Crystal & Space group & Case & observed & Theory & Remark & Result \\
\hline
Ga2 Sb1 Se4 & #126 & point defect F$_{\mathrm{Se}}$, in the growth limit that most favours this defect & - & r²SCAN+rVV10 with HSE06 band edges & - & defect formation energy of the +1 charge state for E$_F$ at the valence band edge 0.04 eV; defect formation energy of the -1 charge state for E$_F$ at the valence band edge 3.15 eV \\
Au4InP10 & R3m & - & - & r2SCAN & - & elastic modulus c$_{11}$ 157 GPa; elastic modulus c$_{12}$ 67.0 GPa; elastic modulus c$_{13}$ 48.9 GPa; elastic modulus c$_{33}$ 189 GPa; elastic modulus c$_{44}$ 37.2 GPa; elastic modulus c$_{14}$ 13.0 GPa \\
monoclinic La$_2$Ti$_2$O$_7$ & - & - & density 5.78 g/cm³ (monoclinic layered perovskite, theoretical density from unit cell) & r2SCAN & - & density 5.76 g/cm^3; E$_{hull}$ (compound itself excluded from the hull) -27 meV atom⁻¹; cohesive energy 7.01 eV atom⁻¹ \\
As2 Ga3 N1 & #156 & +1.2% isotropic strain within the (10$\bar{1}$0) plane & - & PBEsol & - & lowest zone-center optical phonon frequency (negative if imaginary) 54.29 cm-1 \\
Ca1 Ni1 P2 V1 & #119 & - & - & r2SCAN & - & unscreened Drude ħω_p 2.21 eV; lowest bare plasma energy over all polarisations 2.12 eV; lowest bulk plasmon energy 18.03 eV; solar-weighted absorptance of an optically thick sample 56 %; T$_{vis}$ of a 10 nm film 32 %; hyperbolic spectral bandwidth Δ(ħω) 0.00 eV \\
Y3MgCu3 & Cmcm & - & - & r2SCAN & - & first-neighbor distance r(Cu–Cu) 2.46 Å; NN Mg–Cu separation 2.78 Å; NN Y–Cu separation 2.90 Å \\
Bi2SbS2 & C2/m & on the lattice of Bi2AsS2 & - & PBEsol & - & DOS near E$_F$ (about ±0.2 eV) 0.117 states/eV per atom \\
Bi1 Mg1 Nb1 O9 Pb2 Ti1 & #158 & - & - & HSE06 & - & computed direct band gap 4.14 eV; computed E$_g$^SOC 3.82 eV; density 7.90 g/cm^3; E$_{hull}$ (compound itself excluded from the hull) 30 meV atom⁻¹ \\
CuAlTeO6 & P42nm & - & - & r2SCAN & - & Al quadrupolar coupling constant C$_Q$ (absolute value) 2.86 MHz; highest Al NQR frequency 0.856 MHz; tellurium electric field gradient (V$_{zz}$) -4.29 ×10²¹ V/m²; EFG asymmetry parameter η at the Te site 0.73 \\
Cd1 Hg3 Se2 Te2(11$\bar{2}$0) surface & #160 & 11.2-Å-thick slab & - & HSE12 & doubtful: it includes the strain energy of another functional's geometry & surface energy σ 0.16 J/m² \\
La2 O2 Te2 Zn1 & #137 & - & - & r2SCAN & - & ΔE$_f$ -2.50 eV atom⁻¹ \\
Al1 Cr1 F6 Ga1 & #5 & - & - & r²SCAN+U & - & magnetization 0.35 T \\